EuPdZn [Pnma] | r2SCAN | ΔE$_{hull}$ 0.0 meV atom⁻¹ | cohesive energy (E$_{coh}$) 3.24 eV atom⁻¹ | total DOS at the Fermi energy 0.57 per eV per atom | unrenormalized Sommerfeld coefficient γ$_0$ 4.02 mJ/(mol K²) | ρ 8.55 g cm⁻³
MnSi4P4 [P1] | r2SCAN | ΔE$_{hull}$ 33 meV atom⁻¹ | cohesive energy (E$_{coh}$) 4.16 eV atom⁻¹ | total DOS at the Fermi energy 0.18 per eV per atom | unrenormalized Sommerfeld coefficient γ$_0$ 3.87 mJ/(mol K²) | ρ 3.28 g cm⁻³
La$_2$AgSn [P2$_1$/m] | r2SCAN | ΔE$_{hull}$ 49 meV atom⁻¹ | cohesive energy (E$_{coh}$) 4.11 eV atom⁻¹ | total DOS at the Fermi energy 0.48 per eV per atom | unrenormalized Sommerfeld coefficient γ$_0$ 4.56 mJ/(mol K²) | ρ 6.77 g cm⁻³ | formation energy per atom including spin-orbit coupling -0.617 eV atom⁻¹
BaLaSi$_4$N$_7$ [P6$_3$mc] | r2SCAN | vibrational entropy S$_{vib}$ at T = 50 K 14 J/(mol K) | vibrational entropy S$_{vib}$ at T = 100 K 52 J/(mol K) | vibrational entropy S$_{vib}$ at T = 200 K 131 J/(mol K) | vibrational entropy S$_{vib}$ at T = 298 K 205 J/(mol K) | vibrational entropy S$_{vib}$ at T = 600 K 380 J/(mol K) | vibrational entropy S$_{vib}$ at T = 1000 K 532 J/(mol K)
ZrFe$_2$Si$_2$ [I4/mmm] | PBEsol+DMFT | coefficient of the T-linear term in the electronic heat capacity 11.095 mJ/(mol K²)
LaPdPtSi$_2$ [P4/nmm] | r2SCAN | ΔE$_{hull}$ 0.0 meV atom⁻¹ | cohesive energy (E$_{coh}$) 5.71 eV atom⁻¹ | total DOS at the Fermi energy 0.47 per eV per atom | unrenormalized Sommerfeld coefficient γ$_0$ 5.50 mJ/(mol K²) | ρ 9.00 g cm⁻³ | formation energy per atom including spin-orbit coupling -1.103 eV atom⁻¹
La$_4$Rh$_2$Zn$_5$ [P2/m] | r2SCAN | ΔE$_{hull}$ 108 meV atom⁻¹ | cohesive energy (E$_{coh}$) 3.54 eV atom⁻¹ | total DOS at the Fermi energy 0.72 per eV per atom | unrenormalized Sommerfeld coefficient γ$_0$ 18.7 mJ/(mol K²) | ρ 6.98 g cm⁻³
BaRu$_2$Ge$_2$ [Fddd] | r2SCAN | ΔE$_{hull}$ 0.0 meV atom⁻¹ | cohesive energy (E$_{coh}$) 5.02 eV atom⁻¹ | total DOS at the Fermi energy 0.27 per eV per atom | unrenormalized Sommerfeld coefficient γ$_0$ 3.15 mJ/(mol K²) | ρ 7.46 g cm⁻³
La$_2$RhIr$_3$Si$_4$ [P-4m2] | r2SCAN | ΔE$_{hull}$ 0.0 meV atom⁻¹ | cohesive energy (E$_{coh}$) 6.46 eV atom⁻¹ | total DOS at the Fermi energy 0.38 per eV per atom | unrenormalized Sommerfeld coefficient γ$_0$ 8.9 mJ/(mol K²) | ρ 10.06 g cm⁻³ | formation energy per atom including spin-orbit coupling -1.119 eV atom⁻¹
Sc$_2$AuGa$_3$ [Pmm2] | r2SCAN | ΔE$_{hull}$ 32 meV atom⁻¹ | cohesive energy (E$_{coh}$) 4.03 eV atom⁻¹ | total DOS at the Fermi energy 0.51 per eV per atom | unrenormalized Sommerfeld coefficient γ$_0$ 7.20 mJ/(mol K²) | ρ 7.66 g cm⁻³ | formation energy per atom including spin-orbit coupling -0.715 eV atom⁻¹
Ti$_4$ON [I4$_1$md] | r2SCAN, harmonic, at constant volume | C$_v$ (r2SCAN, harmonic, T = 298 K) 118.2 J/(mol K)
melt-quenched amorphous (In$_2$O$_3$)$_{0.754}$(ZnO)$_{0.246}$ | r2SCAN+rVV10 (remark: a learned potential made the glass) | vibrational entropy (300 K) 2.75 k_B per atom | zero-point energy 58.8 meV atom⁻¹